DFT results

Compound & Space group & Functional & Result \\
\hline
Sc$_{3}$Pd$_{4}$In$_{2}$ & P$\bar{3}$m1, No. 164 & r2SCAN meta-GGA & field gradient Vzz (In) -2.31 ×10²¹ V/m²; field gradient's asymmetry (In) 0.00; quadrupole coupling size (In) 43.0 MHz; highest NQR line (In) 7.17 MHz \\
Tl$_{3}$AgMn$_{2}$Cl$_{8}$ & P$\bar{3}$m1, No. 164 & r²SCAN+U+rVV10 & field gradient Vzz (Ag) -3.02 ×10²¹ V/m²; field gradient's asymmetry (Ag) 0.00; field gradient Vzz (Mn) -3.23 ×10²¹ V/m²; field gradient's asymmetry (Mn) 0.00; quadrupole coupling size (Mn) 25.8 MHz; highest NQR line (Mn) 7.73 MHz \\
Rb2AcF6 & Immm & r2SCAN meta-GGA & field gradient Vzz (Rb) -1.73 ×10²¹ V/m²; field gradient's asymmetry (Rb) 0.32; quadrupole coupling size (Rb) 5.59 MHz; highest NQR line (Rb) 2.84 MHz; field gradient Vzz (Ac) 55.5 ×10²¹ V/m²; field gradient's asymmetry (Ac) 0.10 \\
Y$_{3}$AlVS$_{7}$ & P6$_{3}$, No. 173 & r2SCAN meta-GGA & field gradient Vzz (V) -0.81 ×10²¹ V/m²; field gradient's asymmetry (V) 0.00; quadrupole coupling size (V) 1.02 MHz; highest NQR line (V) 0.218 MHz \\
Cs$_{4}$TlCa$_{3}$F$_{12}$ & Im$\bar{3}$m, No. 229 & r2SCAN meta-GGA & field gradient Vzz (Ca) -1.06 ×10²¹ V/m²; field gradient's asymmetry (Ca) 0.00; quadrupole coupling size (Ca) 1.04 MHz; highest NQR line (Ca) 0.223 MHz \\
GaPoBr & Pnnm, No. 58 & r²SCAN+rVV10 & field gradient Vzz (Ga) -1.67 ×10²¹ V/m²; field gradient's asymmetry (Ga) 0.11; quadrupole coupling size (Ga) 6.92 MHz; highest NQR line (Ga) 3.47 MHz; field gradient Vzz (Po) -30.3 ×10²¹ V/m²; field gradient's asymmetry (Po) 0.28 \\
La$_{6}$NiIr$_{2}$ & P2$_{1}$/c, No. 14 & r2SCAN meta-GGA & field gradient Vzz (Ni) 4.93 ×10²¹ V/m²; field gradient's asymmetry (Ni) 0.07; quadrupole coupling size (Ni) 19.3 MHz; highest NQR line (Ni) 9.66 MHz \\
CaSeO3 & P21/m & r2SCAN meta-GGA & field gradient Vzz (Ca) -1.74 ×10²¹ V/m²; field gradient's asymmetry (Ca) 0.73; quadrupole coupling size (Ca) 1.71 MHz; highest NQR line (Ca) 0.346 MHz; field gradient Vzz (Se) -35.3 ×10²¹ V/m²; field gradient's asymmetry (Se) 0.06 \\
PdAu$_{2}$Ge$_{4}$ & P2/m, No. 10 & r2SCAN meta-GGA & field gradient Vzz (Pd) 2.60 ×10²¹ V/m²; quadrupole coupling size (Pd) 41.5 MHz; highest NQR line (Pd) 12.4 MHz \\
Ti$_{6}$C$_{4}$As & Cmcm, No. 63 & r2SCAN meta-GGA & field gradient Vzz (As) -4.99 ×10²¹ V/m²; field gradient's asymmetry (As) 0.65; quadrupole coupling size (As) 37.5 MHz; highest NQR line (As) 20.0 MHz \\
PdPt$_{3}$Te$_{8}$ & C2/m, No. 12 & r²SCAN+rVV10 & field gradient Vzz (Pd) 2.18 ×10²¹ V/m²; quadrupole coupling size (Pd) 34.8 MHz; highest NQR line (Pd) 10.4 MHz \\
La$_{4}$RuPd$_{3}$ & Pmm2, No. 25 & r2SCAN meta-GGA & field gradient Vzz (Ru) 6.59 ×10²¹ V/m²; field gradient's asymmetry (Ru) 0.93; quadrupole coupling size (Ru) 73.3 MHz; highest NQR line (Ru) 19.6 MHz \\
AcBiPa2O8 & Pmmm & r2SCAN meta-GGA & field gradient Vzz (Pa) 17.7 ×10²¹ V/m²; field gradient's asymmetry (Pa) 0.07 \\
In$_{2}$GaBr$_{3}$ & Immm, No. 71 & r²SCAN+rVV10 & field gradient Vzz (In) 1.17 ×10²¹ V/m²; field gradient's asymmetry (In) 0.85; quadrupole coupling size (In) 21.9 MHz; highest NQR line (In) 3.42 MHz; field gradient Vzz (Ga) 1.52 ×10²¹ V/m²; field gradient's asymmetry (Ga) 0.23 \\
La$_{3}$FeAlS$_{7}$ & P6$_{3}$, No. 173 & r2SCAN meta-GGA & field gradient Vzz (La) 11.4 ×10²¹ V/m²; field gradient's asymmetry (La) 0.78; quadrupole coupling size (La) 56.9 MHz; highest NQR line (La) 11.4 MHz; field gradient Vzz (Fe) 15.4 ×10²¹ V/m²; field gradient's asymmetry (Fe) 0.10 \\
BaSr2IrO6 & P21/c & r2SCAN meta-GGA & field gradient Vzz (Ba) -14.7 ×10²¹ V/m²; field gradient's asymmetry (Ba) 0.28; quadrupole coupling size (Ba) 84.2 MHz; highest NQR line (Ba) 42.6 MHz; field gradient Vzz (Sr) -6.27 ×10²¹ V/m²; field gradient's asymmetry (Sr) 0.94 \\
La3P2 & P-3m1 & r²SCAN+rVV10 & field gradient Vzz (P) 0.84 ×10²¹ V/m²; field gradient's asymmetry (P) 0.00 \\
Tl$_{2}$MnSiS$_{4}$ & C2/c, No. 15 & r²SCAN+rVV10 & field gradient Vzz (Tl) -7.81 ×10²¹ V/m²; field gradient's asymmetry (Tl) 0.78; field gradient Vzz (Mn) -3.49 ×10²¹ V/m²; field gradient's asymmetry (Mn) 0.09; quadrupole coupling size (Mn) 27.8 MHz; highest NQR line (Mn) 8.33 MHz \\
Ba$_{4}$SrU$_{3}$O$_{12}$ & C2, No. 5 & r²SCAN+U & field gradient Vzz (Sr) -2.87 ×10²¹ V/m²; field gradient's asymmetry (Sr) 0.28; quadrupole coupling size (Sr) 21.2 MHz; highest NQR line (Sr) 3.51 MHz \\
Zr2Nb4C3Sb3 & C2/c & r2SCAN meta-GGA & field gradient Vzz (Zr) -0.78 ×10²¹ V/m²; field gradient's asymmetry (Zr) 0.75; quadrupole coupling size (Zr) 3.33 MHz; highest NQR line (Zr) 0.918 MHz \\
TaVC & P3m1 & r2SCAN meta-GGA & field gradient Vzz (Ta) -0.15 ×10²¹ V/m²; field gradient's asymmetry (Ta) 0.00; quadrupole coupling size (Ta) 11.5 MHz; highest NQR line (Ta) 2.46 MHz; field gradient Vzz (V) -3.30 ×10²¹ V/m²; field gradient's asymmetry (V) 0.00 \\
Y$_{3}$AsTe$_{2}$ & P$\bar{3}$m1, No. 164 & r²SCAN+rVV10 & field gradient Vzz (As) 0.60 ×10²¹ V/m²; field gradient's asymmetry (As) 0.00; quadrupole coupling size (As) 4.51 MHz; highest NQR line (As) 2.26 MHz; field gradient Vzz (Te) 2.14 ×10²¹ V/m²; field gradient's asymmetry (Te) 0.00 \\
GdYPt$_{4}$Sn$_{2}$ & P$\bar{6}$m2, No. 187 & r2SCAN meta-GGA & field gradient Vzz (Gd) -7.70 ×10²¹ V/m²; field gradient's asymmetry (Gd) 0.00; quadrupole coupling size (Gd) 237 MHz; highest NQR line (Gd) 118 MHz; field gradient Vzz (Y) -3.95 ×10²¹ V/m²; field gradient's asymmetry (Y) 0.01 \\
YRhIrGe$_{2}$ & I$\bar{4}$m2, No. 119 & r2SCAN meta-GGA & field gradient Vzz (Y) -3.73 ×10²¹ V/m²; field gradient's asymmetry (Y) 0.00; field gradient Vzz (Rh) -2.32 ×10²¹ V/m²; field gradient's asymmetry (Rh) 0.00; field gradient Vzz (Ge) 3.40 ×10²¹ V/m²; field gradient's asymmetry (Ge) 0.41 \\
VRh$_{4}$Zn$_{2}$Ge & P4/mmm, No. 123 & r2SCAN meta-GGA & field gradient Vzz (Ge) -0.18 ×10²¹ V/m²; field gradient's asymmetry (Ge) 0.00; quadrupole coupling size (Ge) 0.872 MHz; highest NQR line (Ge) 0.145 MHz \\
KV(HPO3)2 & Cmc21 & r²SCAN+U & field gradient Vzz (K) 0.24 ×10²¹ V/m²; field gradient's asymmetry (K) 0.60; quadrupole coupling size (K) 0.344 MHz; highest NQR line (K) 0.182 MHz; field gradient Vzz (V) 7.00 ×10²¹ V/m²; field gradient's asymmetry (V) 0.96 \\
NbNiRuGa & I-4m2 & r2SCAN meta-GGA & field gradient Vzz (Nb) -0.54 ×10²¹ V/m²; field gradient's asymmetry (Nb) 0.00; quadrupole coupling size (Nb) 4.19 MHz; highest NQR line (Nb) 0.698 MHz; field gradient Vzz (Ni) -4.35 ×10²¹ V/m²; field gradient's asymmetry (Ni) 0.00 \\
Sr$_{3}$GeO & Imma, No. 74 & r²SCAN+rVV10 & field gradient Vzz (Ge) -0.60 ×10²¹ V/m²; field gradient's asymmetry (Ge) 0.89; quadrupole coupling size (Ge) 2.82 MHz; highest NQR line (Ge) 0.439 MHz; field gradient Vzz (O) 0.27 ×10²¹ V/m²; field gradient's asymmetry (O) 0.32 \\
GdNi$_{2}$O$_{4}$ & Fd$\bar{3}$m, No. 227 & r²SCAN+U & field gradient Vzz (Gd) 0.00 ×10²¹ V/m²; field gradient Vzz (Ni) -0.67 ×10²¹ V/m²; field gradient's asymmetry (Ni) 0.00; quadrupole coupling size (Ni) 2.63 MHz; highest NQR line (Ni) 1.32 MHz; field gradient Vzz (O) -6.06 ×10²¹ V/m² \\
Ca2PtAl3 & P63/mmc & r2SCAN meta-GGA & field gradient Vzz (Ca) 1.38 ×10²¹ V/m²; field gradient's asymmetry (Ca) 0.00; quadrupole coupling size (Ca) 1.36 MHz; highest NQR line (Ca) 0.292 MHz; field gradient Vzz (Al) -1.42 ×10²¹ V/m²; field gradient's asymmetry (Al) 0.10 \\
Hf2NiPdCu2In2 & P-4m2 & r2SCAN meta-GGA & field gradient Vzz (In) 0.85 ×10²¹ V/m²; field gradient's asymmetry (In) 0.17; quadrupole coupling size (In) 15.9 MHz; highest NQR line (In) 2.65 MHz \\
La$_{3}$Ga$_{4}$Cl & I4/mcm, No. 140 & r2SCAN meta-GGA & field gradient Vzz (Ga) 4.11 ×10²¹ V/m²; field gradient's asymmetry (Ga) 0.28; quadrupole coupling size (Ga) 17.0 MHz; highest NQR line (Ga) 8.61 MHz; field gradient Vzz (Cl) -1.57 ×10²¹ V/m²; field gradient's asymmetry (Cl) 0.00 \\